Simulation summary

Re5Tc2CN2 (P-6m2), rich: C; r2SCAN meta-GGA; γ (most stable face and termination, C-rich limit) 1.54 J/m^2; work function of the most stable termination of the lowest-energy surface in the C-rich limit 5.82 eV